isotropic Eliashberg theory in r2SCAN predicts that tetragonal Be2 Cu1 (space group I4/mmm, #139) (spin-orbit: if heavy) has an isotropic Eliashberg T_c of 0.0 K.
r2SCAN+rVV10 gives trigonal CaO₂H₂ (0001) covered by cubic Ag (111) (remark: this method failed a lab check: work of separation) a W_sep of 0.402 J m⁻².
r2SCAN predicts that the XPS Ba 3d signal of orthorhombic Ba1 O3 Si1 (space group P2₁2₁2₁, #19) (reference: barium, in space group 229) has a binding energy below the valence band edge of 778.15 eV, a shift in binding energy of -2.35 eV, an initial-state core-level shift of -4.73 eV and a BE shift due to core-hole screening of 2.38 eV.
LDA predicts that tetragonal Ba2 Zn1 (space group I4/mmm, #139) has a formation energy from the elements of -0.13 eV/atom.
HSE06 gives Li2HgGeS2Se2 (space group Fmm2) (+1% biaxial strain in the (001) plane) a calculated energy band gap of 2.08 eV.
r2SCAN gives trigonal Ir1 O6 Sc1 Sr1 (space group P312, #149) (temp. 300 K) a cubic force at classical thermal amplitudes (% of harmonic) of 17, a percent of heat-carrying phonon scattering due to four-phonon processes of 6 and a coherence contribution to lattice thermal conductivity in percent of 6.
r2SCAN with HSE06 band edges gives the point defect Va(O) in orthorhombic Ba1 O5 Ti2 (space group Pnma, #62) (4c position, (x, y, z) = (0.27, 0.25, 0.72)) (remark: further charges may be stable) a double donor level (2+/+) above E_v of 3.72 eV and a double donor level (2+/+) below E_c of 0.82 eV.
r2SCAN gives hexagonal B2 C2 Li1 Na1 (space group P-6m2, #187) (uniaxially strained by +3% along [0001]) a calculated E_g^dir of 1.044 eV.
r2SCAN with spin–orbit coupling predicts that tetragonal Ca1 Fe1 Ir1 Si2 (space group I-4m2, #119) has an orbital magnetic moment of iron with spins along the b axis of 0.094 Bohr magnetons.
HSE06 gives trigonal Ba1 Cd2 Mg1 Pd2 (space group P-3m1, #164) (at the lattice parameters of BaMgPd₂Zn₂) a minimum optical phonon frequency ω_min at the Γ point (imaginary modes negative) of 33.96 cm⁻¹.
r2SCAN gives the (1 1 2) face of tetragonal Hf3 O8 Si1 (space group I-42m, #121) (top layer 3 O, then O and Hf₃Si, from the bulk band edges) a surface ionization potential (IP) of 8.58 eV.
r2SCAN+rVV10 predicts that MnGe2I6 (space group C2/m) has a net magnetic moment μ of 0.56 μB per atom.
r2SCAN predicts that tetragonal Ir1 Mg2 Pt1 (space group P4/mmm, #123) has a Mg–Ir nearest-neighbor distance of 2.69 Å and a Mg–Pt nearest-neighbor distance of 2.69 Å.
HSE06 predicts that trigonal F6 K1 Np1 (space group P-31c, #163) has a calculated energy band gap of 3.57 eV.
r2SCAN gives Sc2AsTe (space group R-3m) a bulk resistivity at room temperature of 24.0 uOhm cm.
r2SCAN with spin–orbit coupling gives tetragonal Ba2 Se2 Te1 (space group I4/mmm, #139) an intrinsic σ/τ at 900 K of 0.0015 ×10¹⁸ per Ω m s.